DFT results

Ag7Mg (Fmmm) / PET-OMAD-S (machine-learned potential) (remark: without LO-TO splitting) / maximum zone-center phonon frequency (no LO-TO splitting) 229 cm-1
zircon-type hafnium orthosilicate, electron carriers / r²SCAN + spin-orbit coupling / S (300 K, doping 1e+18 cm⁻³) -777 uV/K / S (300 K, doping 1e+19 cm⁻³) -579 uV/K / S (300 K, doping 1e+20 cm⁻³) -380 uV/K / S (300 K, doping 1e+21 cm⁻³) -180 uV/K
B2 DyMg / r²SCAN, Reuss's bound at 300 K / Reuss bulk modulus K_R at 300 K (r2SCAN) 42.1 GPa
aluminum nitride (AlN) / DFT-r2SCAN / magnetization M 0.00 μ_B/atom
La2Pd3Zn4Ga (P-4m2, No. 115) / DFT-r2SCAN / enthalpy of formation -0.63 eV per atom
Ag2NiGaF8 (P2/m, No. 10) / r²SCAN+U / electron effective mass m* 6.80 m_0
Ga3B2As4Sb (R3m, No. 160) / DFT-r2SCAN (remark: doubtful) / κ_L along the c axis at 300 K 19.49 W/mK
Ba2Ga2Ge2As (C2/m, No. 12) / DFT-r2SCAN / unscreened plasma energy of the conduction electrons 3.25 eV / unscreened plasma energy (minimum over polarisation directions) 2.47 eV / lowest bulk plasmon energy 11.50 eV / solar absorptivity of the opaque material 51 % / daylight transmittance of a 10 nm film 28 % / spectral width of the hyperbolic regime 0.00 eV
Fe3Rh2Ir3 (P4/mmm, No. 123), j: 1.0, double counting: fixed, bands: r2scan, kelvin: 600 / r²SCAN+DMFT at 600 K with J = 1 eV and a fixed double counting, paramagnetic, with an assumed rate for phonons / DMFT resistivity in the paramagnetic state at 600 K 33 μΩ·cm / Seebeck coefficient S of the paramagnetic phase at T = 600 K from DMFT 0.0 uV/K
yttrium monosilicate (Y2SiO5) (P21/c, No. 14), O interstitial / DFT-HSE06 / (2+/+) CTL above the VBM 0.57 eV / (2+/+) CTL below the CBM 5.95 eV / (+/0) CTL above the VBM 0.90 eV / (+/0) CTL below the CBM 5.62 eV / (0/2−) CTL above the VBM 2.97 eV / (0/2−) CTL below the CBM 3.55 eV
In4As3P (Pmm2), C on P's site, in the growth that favours it most / r²SCAN+rVV10 with HSE06 band edges / ΔE_f(q = 0) with the Fermi energy at the VBM 2.85 eV / ΔE_f(q = -1) with the Fermi energy at the VBM 2.87 eV
LiCoSe2 (P-3m1, No. 164) / r²SCAN + spin-orbit coupling / spin splitting of the valence band 0.00 meV / coefficient α of the SOC-induced valence-band spin splitting 0.00 eV Å / magnitude of the conduction-band spin splitting 0.00 meV / conduction-band spin-splitting coefficient α 0.00 eV Å
Ag6AuSn2 (C2/c, No. 15), neutral vacant Au site, Au-rich growth conditions / DFT-r2SCAN / formation energy 0.74 eV
W2GaC (P63/mmc, No. 194) / DFT-PBEsol / single-crystal elastic constant C33 340.3 GPa / single-crystal elastic constant C44 145.7 GPa / polycrystalline Poisson's ratio ν (Hill average) 0.303 / longitudinal wave velocity of the polycrystalline aggregate 5.004 km s⁻¹ / transverse elastic wave velocity in the polycrystal 2.662 km s⁻¹ / Debye temperature derived from elastic moduli 376.0 K
Li4AuI5 (R3m, No. 160) / r²SCAN+rVV10 / cell volume per atom 32.3 A^3/atom
TlWOCl4 (C2/m, No. 12) / r²SCAN+U+rVV10 / effective mass of holes at an angle of 19° to [10−1] 1.2 m_0 / effective mass of holes at an angle of 8° to [101] 2.6 m_0 / b-axis hole mass m_h,b 2.7 m_0
4H-silicon carbide (P63mc, No. 186), Al incorporated on the Si sublattice paired with Mg incorporated on the Si sublattice / DFT-HSE06 (remark: another spin is within 0.1 eV) / spin magnetic moment in the 0 charge state 3 Bohr magnetons / spin magnetic moment in the -1 charge state 2 Bohr magnetons
scandium carbodiimide (Sc2(CN2)3) (R-3c, No. 167) / r²SCAN, over all directions / electron effective mass m* 2.12 m_0
Ba2SnTe2S2 (P21/m, No. 11) / DFT-HSE06 / theoretical electronic band gap 1.40 eV
K2Au2USe4 (C2/m, No. 12) / r²SCAN+rVV10 shifted to the HSE06 gap / theoretical absorption onset relative to the band gap 0.00 eV / optical absorption edge at 10 μm⁻¹ (direct transitions only) 2.29 eV / direct absorption coefficient at 589 nm 6.4 per μm / ideal PCE at 0.5 μm absorber thickness (direct transitions only) 30.2 %
Ba5Au2N2 (C2/m, No. 12) / r²SCAN+rVV10 / DOS at the Fermi level 0.28 per eV per atom
Cu2CdSiTeSe3 (Cm, No. 8), electron carriers / HSE06 + spin-orbit coupling / (S²σ/τ)_max at T = 300 K subject to abs(S) ≥ 100 μV/K 1.5 ×10¹⁰ W/(m K² s) / (S²σ/τ)_max at T = 600 K subject to abs(S) ≥ 100 μV/K 5.3 ×10¹⁰ W/(m K² s) / (S²σ/τ)_max at T = 900 K subject to abs(S) ≥ 100 μV/K 17 ×10¹⁰ W/(m K² s)
NaCl-type silver monofluoride / DFT-r2SCAN / lightness in the CIE L*a*b* color space 45 / redness (a*) 1 / b* coordinate in CIELAB colour space 4 / chroma in the CIE L*a*b* colour space 4
Y2ZrInC (P4/mmm, No. 123) / DFT-r2SCAN / cell volume per atom 22.0 A^3/atom